Calculated properties

When Cu2SiTe4Zn (I-4) (temperature: 600, bands: hse06, carriers: holes, doping: 19) is calculated with AMSET without the carriers' screening of phonons (r²SCAN's bands fitted to HSE06's, with spin-orbit coupling), the μh (AMSET, 600 K) is 114 cm²/Vs, the AMSET hole mobility along the second-best axis at 600 K is 109 cm²/Vs, the ratio of POP to total scattering rate for holes in the pristine crystal at T = 600 K is 88 %, the Fröhlich scattering rate for holes in the pristine material at 600 K is 29.8 per ps, the hole mobility at p = 10¹⁹ cm⁻³ and 600 K (AMSET) is 77 cm²/Vs and the hole conductivity σp from AMSET (10¹⁹ holes/cm³, 600 K) is 124 S/cm.

When Ca6FNSn2 (Fm-3m) (temperature: 600, carriers: holes, doping: 19) is calculated with AMSET, without screening, in r²SCAN with spin-orbit coupling, the μh (AMSET, 600 K) is 137 cm²/Vs, the AMSET thermopower at 600 K for 10¹⁹ cm⁻³ hole doping is 233 uV/K and the AMSET power factor S²σ at optimal hole doping at 600 K is 14.3 μW/(cm K²).

When Cd2CuGaTe4 (I-42m) is calculated with AMSET without the carriers' screening of phonons (r²SCAN's bands fitted to HSE06's, with spin-orbit coupling), the μh (AMSET, 600 K) is 44 cm²/Vs, the AMSET power factor S²σ at optimal hole doping at 600 K is 17.3 μW/(cm K²), the AMSET thermopower at 600 K for 10¹⁹ cm⁻³ hole doping is 363 uV/K, the figure of merit zT at 600 K and optimal hole doping, using an assumed value of κl is 0.66, the AMSET hole mobility along the second-best axis at 600 K is 43 cm²/Vs and the Fröhlich scattering rate for holes in the pristine material at 600 K is 69.0 per ps.

When Au4O4Sn (P4_2/n) is calculated with AMSET without the carriers' screening of phonons (r²SCAN's bands fitted to HSE06's, with spin-orbit coupling), the μh (AMSET, 600 K) is 4 cm²/Vs, the AMSET power factor S²σ at optimal hole doping at 600 K is 7.5 μW/(cm K²), the AMSET thermopower at 600 K for 10¹⁹ cm⁻³ hole doping is 517 uV/K, the figure of merit zT at 600 K and optimal hole doping, using an assumed value of κl is 0.37, the AMSET hole mobility along the second-best axis at 600 K is 5 cm²/Vs and the Fröhlich scattering rate for holes in the pristine material at 600 K is 140.4 per ps.

When Cu2GaInTe4 (I-4) is calculated with AMSET without the carriers' screening of phonons (r²SCAN's bands fitted to HSE06's, with spin-orbit coupling), the μh (AMSET, 600 K) is 97 cm²/Vs, the AMSET power factor S²σ at optimal hole doping at 600 K is 27.2 μW/(cm K²), the AMSET thermopower at 600 K for 10¹⁹ cm⁻³ hole doping is 348 uV/K, the figure of merit zT at 600 K and optimal hole doping, using an assumed value of κl is 0.93, the AMSET hole mobility along the second-best axis at 600 K is 93 cm²/Vs and the Fröhlich scattering rate for holes in the pristine material at 600 K is 35.5 per ps.

When BiS3Sc (Pnma) (temperature: 600, bands: hse06, carriers: holes, doping: 19) is calculated with AMSET without the carriers' screening of phonons (r²SCAN's bands fitted to HSE06's, with spin-orbit coupling), the μh (AMSET, 600 K) is 4 cm²/Vs, the AMSET hole mobility along the second-best axis at 600 K is 5 cm²/Vs, the ratio of POP to total scattering rate for holes in the pristine crystal at T = 600 K is 99 %, the Fröhlich scattering rate for holes in the pristine material at 600 K is 321.8 per ps, the hole mobility at p = 10¹⁹ cm⁻³ and 600 K (AMSET) is 4 cm²/Vs and the hole conductivity σp from AMSET (10¹⁹ holes/cm³, 600 K) is 6 S/cm.

We ran AMSET without the carriers' screening of phonons (r²SCAN's bands fitted to HSE06's, with spin-orbit coupling) on AlCdSbTe (R3m) and found that its μh (AMSET, 600 K) is 60 cm²/Vs, its AMSET power factor S²σ at optimal hole doping at 600 K is 16.1 μW/(cm K²), its AMSET thermopower at 600 K for 10¹⁹ cm⁻³ hole doping is 323 uV/K, its figure of merit zT at 600 K and optimal hole doping, using an assumed value of κl is 0.54, its AMSET hole mobility along the second-best axis at 600 K is 75 cm²/Vs and its Fröhlich scattering rate for holes in the pristine material at 600 K is 60.2 per ps.

We ran AMSET without the carriers' screening of phonons (r²SCAN's bands fitted to HSE06's, with spin-orbit coupling) on Ga2Se2Te (I4_1md) and found that its μh (AMSET, 600 K) is 11 cm²/Vs, its AMSET power factor S²σ at optimal hole doping at 600 K is 3.4 μW/(cm K²), its AMSET thermopower at 600 K for 10¹⁹ cm⁻³ hole doping is 350 uV/K, its figure of merit zT at 600 K and optimal hole doping, using an assumed value of κl is 0.18, its AMSET hole mobility along the second-best axis at 600 K is 13 cm²/Vs and its Fröhlich scattering rate for holes in the pristine material at 600 K is 147.6 per ps.